formula; symmetry; case; theory; result
LiNbTe2; P63/mmc; -; DFT-r2SCAN; "volumetric mass density 6.42 g/cm³; energy above the lowest-energy combination of other phases 23 meV per atom; cohesive energy 3.91 eV per atom"
Ag2HgSnTe3S; Cm; F on Te's site, site 2a at 0.64 0 0.19; DFT-HSE06; "(+/0) CTL above the VBM 0.55 eV; (+/0) CTL below the CBM 0.00 eV"